* SrBiO3 (R3, rhombohedral): DFT (r2SCAN) conventional cell volume (hexagonal axes) 492.9 Å³, number of formula units Z 6, volume per atom 16.43 Å³
* orthorhombic tridymite (SiO2) (C222_1, orthorhombic): non-SCC DFTB (tight binding) unit cell volume (Z = 8) 333.8 Å³